r2SCAN run on Ca3Mg4 (P63/m) finished: volume of the unit cell (14 atoms) = 427.7 Å³
MACE-MPA-0 (machine-learned potential) run on SrCa4Au2 (P21/m) finished: volume of the unit cell (Z = 2) = 460.7 Å³, volume per atom = 32.91 Å³